Calculated properties

r²SCAN predicts that perovskite BaZrS3 (Pnma) has a bulk modulus K of 76 GPa.
r²SCAN predicts that trigonal Cr₂S₃ (P3̄) has a distance to the convex hull of 0.0 meV/atom, a cohesive energy of 4.21 eV/atom and a ρ_calc of 3.85 g cm⁻³. In experiments on Cr2S3 (phase not stated), the cohesive energy is 4.05 eV per atom (heats of formation) and the density is 3.77 g/cm³ (292 K).
HSE gives SrAu2Cd (R-3m) an atomic volume of 25.4 Å3/atom.
r2SCAN with HSE06 band edges gives a v_F center in hexagonal MgRbF₃ (P6₃/mmc) (Wyckoff position 6h (0.52, 0.04, 0.25)) (remark: further charges may be stable) a number of unpaired electrons in the +1 charge state of 0.00, a number of unpaired electrons in the 0 charge state of 1 and a number of unpaired electrons in the -1 charge state of 0.00.
r²SCAN gives pyrochlore Ru₂Lu₂O₇ a distance to the convex hull of 0.0 meV/atom, a cohesive energy of 6.16 eV/atom and a ρ_calc of 8.69 g cm⁻³.
r2SCAN+U gives triclinic Tl₂Mn(H₂P₂O₇)₂·2H₂O (P1̄) a heat of formation of -1.83 eV/atom.
diffusion Monte Carlo on cohesion (with LDA's fixed nodes, against r2SCAN) gives triclinic K₂B₄O₇ (P1̄) a DMC correction to the cohesive energy of -0.06 eV/atom.
r2SCAN+rVV10 predicts that CePuBr5 (P21/m) has an electronic DOS at the Fermi energy of 0.35 per eV per atom.
r2SCAN with HSE06 band edges gives a Moᵢ center in diamond-cubic Ge a 300 K emission peak width (FWHM) for capture of a CBM electron by the +1 charge state of 0.16 eV.
r²SCAN predicts that NaSc(HPO4)2 (Cc) has a distance to the convex hull of 0.0 meV/atom, a cohesive energy of 5.26 eV/atom and a ρ_calc of 2.66 g cm⁻³.
r2SCAN+rVV10 gives monoclinic InSbSeS₂ (P2₁/m) an elastic tensor component C46 of -5.7 GPa.
r2SCAN+rVV10 predicts that monoclinic C₁₁H₁₀O₃ (P2₁) has a conduction-band density-of-states effective mass of 5.7 m₀, an effective DOS Nc (T = 300 K) of 3.4e+20 cm^-3, an energy difference between the first and second conduction bands of 0.21 eV, a mh* of 1.9 m₀, a hole DOS effective mass of 2.1 m₀ and a hole effective density of states (Nv) at 300 K of 7.6e+19 cm^-3.
HSE predicts that rhombohedral ZnNa₄As₂ (R3̄m) (-2.4% biaxial strain in (0001), no Poisson relaxation) has a min. optical phonon freq. at Γ (imag. as negative) of 40.15 cm⁻¹.
r²SCAN gives Ca2Pb3O8 (C2/m) (at 15 GPa) a distance from calcium to the furthest atom in its first coordination sphere of 2.407 angstrom and a ΔV/V of -10.89 %.
r²SCAN gives tetragonal Li₁₂Na₃CsGe₄O₁₆ (I4/m) a distance to the convex hull of 1 meV/atom, a cohesive energy of 4.41 eV/atom and a ρ_calc of 3.44 g cm⁻³.
r²SCAN predicts that a (110)-oriented tetragonal CuPd₂Zr surface (I4/mmm) has a work function Φ of 3.98 eV.